Computed values

- SnGaYSi [P4/mmm], lattice parameters set to YGaSiGe values: DFT (PBEsol) electronic density of states near the Fermi level (within about 0.2 eV) 0.451 states/eV per atom
- SrRh2SnSb [P4/nmm]: r2SCAN meta-GGA electric field gradient V$_{zz}$ at Sr 0.52 ×10²¹ V/m², electric field gradient asymmetry η at the strontium nucleus 0.00, magnitude of e²qQ/h at the Sr site 3.82 MHz, highest Sr NQR frequency 0.636 MHz, electric field gradient V$_{zz}$ at Sn -6.53 ×10²¹ V/m², electric field gradient asymmetry η at the tin nucleus 0.00
- TiIn$_6$Cu$_7$O$_{14}$ [R-3]: r2SCAN meta-GGA cell volume per atom 13.5 Å3/atom
- Pd$_2$PtFe$_2$Cr [C2/m]: DFT (PBEsol) ρ 11.74 g/cm^3, average nearest-neighbor distance 2.588 Å, average distance between Cr and its 12 nearest neighbours 2.688 Å
- CoRuBa$_2$O$_6$ [Fm-3m]: PBEsol+SOC electronic density of states near the Fermi level (within about 0.2 eV) 0.874 states/eV per atom, maximum local spin moment 2.692 Bohr magnetons, maximum absolute site-resolved orbital moment m$_{orb}$ 0.132 Bohr magnetons
- Mo$_2$C (dimolybdenum carbide) [P-31m], (21-31) face: r2SCAN meta-GGA electron work function 4.11 eV; vs expt.: Mo2C (phase not stated): work function 4.74 eV
- CdPd [P4/mmm]: r2SCAN meta-GGA ρ 10.75 g/cm^3, energy above the convex hull of competing phases -51 meV per atom, cohesive energy E$_c$ 3.05 eV per atom, density of states at the Fermi level 0.23 per eV per atom
- K2NiF4-type CoLaSrO$_4$ [I4mm]: r2SCAN+U ρ 6.53 g/cm^3
- Li$_3$NaSiO$_4$ [I4$_1$/a], F$_\text{O}$ center, Wyckoff position 16f (0.05, 0.42, 0.7), at the chemical potential limit most favorable to the defect: r2SCAN with HSE06 band edges defect formation energy at the valence band maximum (q = +1) -2.84 eV, defect formation energy at the valence band maximum (q = 0) 2.58 eV, defect formation energy at the valence band maximum (q = -1) 7.45 eV
- Hg$_{0.3125}$Zn$_{0.5625}$Cd$_{0.125}$S–Al$_{0.25}$Ga$_{0.75}$As$_{0.4375}$P$_{0.5}$Sb$_{0.0625}$ heterointerface grown on Ge(110): HSE06 + spin-orbit coupling valence band offset E$_v$(first layer) − E$_v$(second layer) -0.993 eV, calculated E$_g$(first layer) 1.894 eV, calculated E$_g$(second layer) 1.837 eV
- amorphous bismuth titanium zinc oxide (Bi$_{0.62}$Ti$_{0.31}$Zn$_{0.07}$O$_{1.62}$): r2SCAN+rVV10 (remark: a learned potential made the glass) mass density 7.327 g/cm^3, modulus of elasticity 66.801 GPa, average cation coordination 5.338, mean bond length 2.178 Å, ΔE$_{form}$ -2.043 eV per atom
- wurtzite gallium(III) nitride [P6$_3$mc], C$_\text{Ga}$-Va$_\text{Ga}$ associate: HSE06 hybrid DFT (remark: shallow levels aren't counted) most positive stable charge state 2 e, minimum stable defect charge q -2 e
- SiGe$_7$ [P-4m2], at a pressure of 1.5 GPa: HSE06 hybrid DFT calculated minimum direct energy gap 1.053 eV
- BaLaAg5Al5 [Pmmm]: r2SCAN meta-GGA DOS(E$_F$) 0.38 per eV per atom
- PdLi$_2$Sb [F-43m]: r2SCAN meta-GGA bulk modulus B$_0$ 73 GPa
- CdMgTeSe [R3m], Nd$_\text{Cd}$ center, in the growth regime where the defect forms most readily: r2SCAN+rVV10 with HSE06 band edges (remark: further charges may be stable) defect formation energy at the valence band maximum (q = +1) 0.46 eV, defect formation energy at the valence band maximum (q = -1) 3.89 eV, defect formation energy at the valence band maximum (q = -2) 6.41 eV
- Pd$_2$Cu$_2$Ni$_3$Mo [Pmm2], superlattice with a 1 + 1 repeat: PET-OMat-S (machine-learned potential) bulk modulus B$_0$ 175 GPa
- WScO$_4$ [Cmmm]: r2SCAN+U mean vibrational wavenumber of the Sc sublattice 272 1/cm, mean vibrational wavenumber of the W sublattice 178 1/cm, mean vibrational wavenumber of the O sublattice 451 1/cm
- TaCe$_6$O$_{12}$ [R-3]: r2SCAN+U avg. Bader charge (Ce) 2.19 e, avg. Bader charge (Ta) 3.01 e, avg. Bader charge (O) -1.35 e
- stannite-type copper cadmium tin selenide: r2SCAN+rVV10 crystal elongation from the Wulff construction 1, equilibrium crystal shape (ECS) flatness 1.38, percentage of total facet area from the dominant form in the equilibrium morphology 25 %, area-weighted mean surface energy from the Wulff construction 0.54 J m⁻², formation energy E$_f$ of 5 nm NPs -0.332 eV per atom, Wadell sphericity of the Wulff polyhedron 0.94
- Sc6Ni5Ru [Cmmm]: r2SCAN meta-GGA R at λ = 450 nm 39 %, R at λ = 550 nm 33 %, R at λ = 633 nm 41 %, R at λ = 650 nm 44 %
- V2CoRh [P4/mmm]: r2SCAN meta-GGA unscreened Drude ħω_p 5.21 eV, smallest eigenvalue of the unscreened plasma frequency tensor 3.97 eV, lowest plasmon energy 12.05 eV, solar-weighted absorptance of an optically thick sample 36 %, T$_{vis}$ of a 10 nm film 12 %, width of the hyperbolic frequency range 0.00 eV
- MoSi$_7$C$_8$ [P3m1], Ge$_\text{Si}$ center (site 3 of 7), dopant: Ge, 14.3%: AM05 electronic density of states near the Fermi level (within about 0.4 eV) 0.121 states/eV per atom
- 4H-tin(IV) sulfide, Va$_\text{S}$ (q = 0) center, Wyckoff 2a, (x, y, z) = (0, 0, 0.12), S-rich chemical potentials: r2SCAN+rVV10 formation energy 2.21 eV